Crystal & Symmetry & Case & Theory & Remark & Result \\
\hline
rhombohedral Ga4AlSb5 & No. 160 & hole carriers & r²SCAN with spin–orbit coupling & The undoped crystal's own electrons and holes change the coefficient by 10 μV/K or more up to 10¹⁸ per cm³ at 600 K and up to 10¹⁹ at 900 K, and the second set's often at heavier doping and lower temperature too. Those values, of which some even have their sign reversed, hang on the gap, and on giving electrons and holes the same relaxation time. r2SCAN usually makes a gap too narrow. HSE06 gives these bands a gap of 0.76 eV & maximum power factor divided by relaxation time at 300 K 4.1 ×10¹⁰ W/(m K² s) \\
orthorhombic NbVP & No. 62 & - & r2SCAN meta-GGA & - & root-mean-square displacement of Nb along one axis at 298 K 0.059 Å; root-mean-square displacement of V along one axis at 298 K 0.061 Å; root-mean-square displacement of P along one axis at 298 K 0.061 Å \\
tetragonal V2MoCr & No. 123 & (110) facet, 4.2 Å slab & DFT (PBEsol) & - & E_surf 3.0 J/m2 \\
orthorhombic ScGa & No. 65 & - & r2SCAN meta-GGA & - & reflectivity (450 nm) 54 %; reflectivity (550 nm) 51 %; reflectivity (633 nm) 48 %; reflectivity (650 nm) 48 % \\
vacancy-ordered double perovskite cesium hexachlorotellurate & - & hole carriers & HSE06 with spin–orbit coupling & - & Seebeck coefficient at 300 K and a carrier concentration of 1e+18 cm⁻³ 719 uV/K; Seebeck coefficient at 300 K and a carrier concentration of 1e+19 cm⁻³ 520 uV/K; Seebeck coefficient at 300 K and a carrier concentration of 1e+20 cm⁻³ 321 uV/K; Seebeck coefficient at 300 K and a carrier concentration of 1e+21 cm⁻³ 117 uV/K \\
MgSnP2 & I-42d & - & DFT (PBEsol) & - & minimum optical phonon frequency ω_min at the Γ point (imaginary modes negative) 80.41 cm⁻¹; lattice thermal conductivity at 300 K, averaged over x, y and z 14.29 W/(m K); lattice thermal conductivity perpendicular to the c axis at 300 K 13.77 W/(m K); κph ∥ c at 300 K 15.31 W/(m K); κl,avg (300 K, no isotope scattering) 14.86 W/(m K) \\
rhombohedral Ba2Cu6GaAl & No. 166 & - & r2SCAN meta-GGA & - & mean Bader effective charge QB of Ba 1.23 e; mean Bader effective charge QB of Cu -0.59 e; mean Bader effective charge QB of Ga -0.28 e; mean Bader effective charge QB of Al 1.38 e \\
6H-SiC(000-1) covered by ScB12 & - & - & r²SCAN with HSE06 band edges & this method failed its lab check & Schottky barrier Φn 1.70 eV; Schottky barrier Φp 1.21 eV \\
tetragonal Rh5Cu & No. 123 & - & DFT-LDA & - & D(E) averaged from about 0.2 eV below to about 0.2 eV above EF 1.340 states/eV per atom \\
orthorhombic Ca2InGaS5 & No. 36 & - & HSE06 hybrid DFT & - & ε∞ 5.56; refractive index n 2.36; Δn 0.072; reflectance in the transparent region below the gap 0.164; αel 28.0 Å³ per formula unit \\
monoclinic SrCrF5 & No. 15 & - & r²SCAN+U & - & rms vibrational amplitude of Sr in the a direction at 298 K 0.090 Å; rms displacement u_rms of Sr along [010] at T = 298 K 0.090 Å; square root of the c-axis mean-square displacement (MSD) of Sr at 298 K 0.091 Å; rms vibrational amplitude of Cr in the a direction at 298 K 0.084 Å; rms displacement u_rms of Cr along [010] at T = 298 K 0.081 Å; square root of the c-axis mean-square displacement (MSD) of Cr at 298 K 0.079 Å \\
tetragonal Ca4SbAsO & No. 107 & hole carriers & r²SCAN with spin–orbit coupling & - & Seebeck coefficient at 300 K and a carrier concentration of 1e+18 cm⁻³ 407 uV/K; Seebeck coefficient at 300 K and a carrier concentration of 1e+19 cm⁻³ 221 uV/K; Seebeck coefficient at 300 K and a carrier concentration of 1e+20 cm⁻³ 100 uV/K; Seebeck coefficient at 300 K and a carrier concentration of 1e+21 cm⁻³ 32 uV/K \\